When amorphous Fe79B12Si9 is calculated with r2SCAN (remark: a learned potential made the glass), the harmonic heat capacity (500 K) is 0.494 J/(g K) and the harmonic heat capacity (600 K) is 0.502 J/(g K).
We ran r2SCAN+rVV10 on Lu2Cu(SO4)2(TeO3)2 [P-1, triclinic] and found that its shear modulus is 28 GPa and its Young's modulus is 72 GPa.
We ran r2SCAN on Pd5SnTe [P4/mmm, tetragonal] and found that its states at the Fermi level is 0.63 per eV per atom.
We ran r2SCAN+U on PrCrO3 [Pnma] (at 300 K) and found that its frequency below which heat is carried in 100 nm grains (50%) is 74 cm-1 and its frequency below which heat is carried in 100 nm grains (90%) is 305 cm-1.
When LiGaTeS [Pna2_1, orthorhombic] (temperature: 600, bands: hse06, carriers: electrons, doping: 19) is calculated with perturbation theory (r2SCAN), the electronic permittivity, as AMSET was given it is 5.6.
When Mn3Ge [I4/mmm, tetragonal] (+1% biaxial strain in the (100) plane, other dimensions held) is calculated with PBEsol (remark: not the ground state), the net moment is 1.2 μB per atom. In the lab, unstrained Mn3Ge (D0_22, I4/mmm) shows a saturation moment per atom of 0.23 μB (298 K, composition Mn3.4Ge).
We ran r2SCAN+rVV10 with HSE06 band edges on the Os(0001)/WO3(001) (monoclinic tungsten trioxide type) interface and found that its electron barrier is 0.32 eV.
When C13H13BrO3S [P-1] is calculated with r2SCAN+rVV10, the nearest neighbours (H–O) is 1.02 Å, the nearest neighbours (C–H) is 1.08 Å, the nearest neighbours (C–O) is 1.23 Å, the nearest neighbours (C–C) is 1.37 Å, the nearest neighbours (C–S) is 1.74 Å and the nearest neighbours (C–Br) is 1.91 Å.
When a substitutional bromine impurity at the sulfur site in SrS3 [Aea2, orthorhombic] (site 8b at 0.14 0.17 0.64) is calculated with r2SCAN+rVV10 with HSE06 band edges (remark: further charges may be stable), the zero phonon line (electron capture at charge 0) is 1.70 eV, the relaxation energy (electron capture at charge 0) is 0.52 eV, the mean phonon energy (electron capture at charge 0) is 27 meV, the lower bound on the Huang Rhys factor (electron capture at charge 0) is 19.2, the classical barrier to nonradiative capture (electron capture at charge 0) is 0.68 eV and the emission peak if radiative (electron capture at charge 0) is 1.19 eV.
We ran r2SCAN on Hf2ZrCo4Si4 [Immm, orthorhombic] and found that its resistivity times mean free path along worst axis is 55.1 ×10⁻¹⁶ Ω m² and its spin polarisation of current is 22 %.
When Ba3SiSe5 [Pnma, orthorhombic] is calculated with HSE06, the computed least direct gap is 3.17 eV and the computed band gap with spin-orbit coupling is 3.01 eV. Measurements on Ba3SiSe5 (Pnma) find a band gap of 2.58 eV (orthorhombic).
When Bi4SnSe7 [P-3m1, trigonal] is calculated with r2SCAN+rVV10, the rms displacement at 298 K (Bi, c) is 0.131 Å, the rms displacement at 298 K (Bi, perpendicular to c) is 0.104 Å, the rms displacement at 298 K (Sn, c) is 0.138 Å, the rms displacement at 298 K (Sn, perpendicular to c) is 0.111 Å, the rms displacement at 298 K (Se, c) is 0.118 Å and the rms displacement at 298 K (Se, perpendicular to c) is 0.099 Å.